Formula, Symmetry, Method, Volume of the conventional unit cell (Z = 2) [Å³], Volume per atom [Å³]
Pt2Sc3Zr, Pmc21, r²SCAN, 244.4, 20.37